Calculated properties

tetragonal In2GaAlN4 (#111), (001) in-plane biaxial strain of -3%, no out-of-plane cell relaxation by r2SCAN => mean distance to the nearest neighbour 1.940 Å, shortest distance from Al to its first shell of neighbours 1.873 Å, longest distance from Al to its first shell of neighbours 1.873 Å
Ta2NbSi2 (P4/mbm), (100) surface, 6.7 Å film by r2SCAN => mean distance to the nearest neighbour 2.528 Å, distance between the film's outermost nuclei 5.190 Å, shortest distance between two atoms 2.456 Å
tetragonal NbMo7 (#123), under +1.2% shear between [100] and [001] by r2SCAN => mean distance to the nearest neighbour 2.726 Å, shortest distance from Nb to its first shell of neighbours 2.739 Å, longest distance from Nb to its first shell of neighbours 2.771 Å
monoclinic CrV3P4 (#6), (001) in-plane biaxial strain of +2%, no out-of-plane cell relaxation by r2SCAN => mean distance to the nearest neighbour 2.333 Å, shortest distance from P to its first shell of neighbours 2.308 Å, longest distance from P to its first shell of neighbours 2.917 Å